Calculated properties

CdHgSeTe (space group P3m1)
functional: DFT-PBE
volume of the unit cell: 133.2 Å³
number of formula units Z: 1

MgTi4N5 (space group C2/m)
functional: DFT (r2SCAN)
volume of the unit cell: 190.4 Å³
number of formula units Z: 2